MACE-MPA-0 (machine-learned potential) run on Ba2YInAg2S2Se4 [C2/m] finished: unit cell volume (Z = 2) = 633.8 Å³, volume per atom = 26.41 Å³